Simulation summary

CoGeAs in Pmn21
functional: r2SCAN meta-GGA
conventional cell volume (Z = 2): 90.24 Å³

CoSbTe in P2$_1$3
functional: SevenNet-0 (machine-learned potential)
conventional cell volume: 247.0 Å³
number of atoms in the cell: 12

W$_2$Mo$_2$Ge$_3$Si$_5$ in P4mm
functional: DFT (PBEsol)
unit cell volume: 166.7 Å³
number of formula units Z: 1

CdZn$_2$ in P6/mmm
functional: PET-OMAD-S (machine-learned potential)
cell volume: 50.46 Å³
number of formula units Z: 1
volume per atom: 16.82 Å³

HfZr3GeO10 in R3m
functional: SevenNet-0 (machine-learned potential)
cell volume (hexagonal axes): 492.0 Å³
number of formula units Z: 3

Zr$_2$CuZn$_2$ in C2/m
functional: r2SCAN meta-GGA
volume of the conventional unit cell (20 atoms): 346.6 Å³

InSn$_2$Sb in R3m
functional: HSE06 hybrid DFT
cell volume (hexagonal axes, 12 atoms): 347.3 Å³
volume per atom: 28.94 Å³

Li$_2$S in Pn$\bar{3}$m
functional: DFT (PBEsol)
unit cell volume: 140.4 Å³
number of formula units Z: 2

GeClF in P213
functional: r2SCAN meta-GGA
unit-cell volume (36 atoms): 828.7 Å³
volume per atom: 23.02 Å³

HfTaB$_2$C in R$\bar{3}$m
functional: r2SCAN meta-GGA
unit-cell volume (hexagonal axes, 30 atoms): 310.8 Å³
volume per atom: 10.36 Å³

zinc-blende InSb
functional: PET-OMAD-S (machine-learned potential)
cell volume (Z = 4): 276.8 Å³

Y$_3$Tl in Pm$\bar{3}$m
functional: r2SCAN meta-GGA
volume of the unit cell: 114.6 Å³
number of atoms in the cell: 4

AuInSn in F$\bar{4}$3m
functional: r2SCAN meta-GGA
conventional cell volume (Z = 4): 292.7 Å³

Ti$_2$HfGa$_5$ in I4mm
functional: DFT (PBEsol)
unit-cell volume: 256.7 Å³
number of atoms in the cell: 16
volume per atom: 16.04 Å³

CoZn$_5$O$_6$ in Cm
functional: r2SCAN meta-GGA
remark: not the ground state
cell volume V: 283.5 Å³
number of formula units Z: 2
volume per atom: 11.81 Å³

Mg$_2$Ni$_3$O$_8$ in R$\bar{3}$m
functional: r2SCAN+U
unit cell volume (hexagonal axes, Z = 3): 403.6 Å³
volume per atom: 10.35 Å³

wurtzite GaP
functional: revPBE
unit cell volume (Z = 2): 84.91 Å³

γ-InSe in R3m
functional: DFT-LDA
unit cell volume (hexagonal axes): 330.7 Å³
number of formula units Z: 6
volume per atom: 27.55 Å³

TlAgCoCl$_4$ in I$\bar{4}$
functional: r2SCAN+U+rVV10
cell volume (Z = 2): 401.4 Å³

CoB in Pnma
functional: DFT (PBEsol)
unit cell volume: 60.16 Å³
number of formula units Z: 4

Ir$_3$Ge in I4/mcm
functional: r2SCAN meta-GGA
conventional cell volume: 228.5 Å³
number of formula units Z: 4

Ga$_4$N$_2$PAs in R3m
functional: r2SCAN+SOC
conventional cell volume (hexagonal axes, 24 atoms): 387.8 Å³

LuGaO$_3$ in C2/m
functional: MACE-MPA-0 (machine-learned potential)
unit cell volume (Z = 4): 245.0 Å³

Rb$_3$KO$_2$ in C2/m
functional: r2SCAN+rVV10
unit cell volume: 576.7 Å³
number of formula units Z: 4